Computed values

According to r2SCAN, Rb3Ho2ErO6 (C2/m) has an effective electron mass in the a direction of 0.55 mₑ, an electron effective mass me* along the b direction of 0.55 mₑ and an effective mass of electrons along the ab-plane normal of 0.64 mₑ.